Computed values

orthorhombic SiP (space group Cmc2₁, No. 36) by PBE0 => formation energy -0.2 eV/atom [experiment: formation enthalpy = -15 kcal/mol]
orthorhombic YFe₆Ga₆ (space group Immm, No. 71) by DFT (r2SCAN) => formation energy -0.3 eV/atom
tetragonal ZrGeO₄ (space group I4₁/amd, No. 141) by MS0 (remark: doubtful: it includes the strain energy of another functional's geometry) => formation energy -2.8 eV/atom
ZrCu4Al (space group F-43m) by DFT (r2SCAN) => formation energy -0.2 eV/atom
A15 V₃Sn by BLYP => formation energy 0.1 eV/atom [experiment: formation enthalpy = -66.9 kJ/mol (cubic, 298 K)]
rhombohedral MgCd₄S₅ (space group R3m, No. 160) by DFT (PBEsol) => formation energy -0.8 eV/atom
tetragonal SrLa₃Al₄O₁₂ (space group P4/mmm, No. 123) by DFT (r2SCAN) => formation energy -3.4 eV/atom
monoclinic Ni₂Pt₂Al (space group C2/m, No. 12) by hybrid DFT (HSE06) => formation energy -0.5 eV/atom
monoclinic Sc₄B₃Bi (space group Cm, No. 8) by DFT (r2SCAN) => formation energy -0.7 eV/atom
Ni6Al5Pb (space group Cmmm) by hybrid DFT (HSE06) => formation energy -0.5 eV/atom
orthorhombic YAlC (space group Cmcm, No. 63) by r2SCAN+rVV10 => formation energy -0.5 eV/atom
rhombohedral VMo₂P₃ (space group R32, No. 155) by DFT (PBEsol) => formation energy -0.8 eV/atom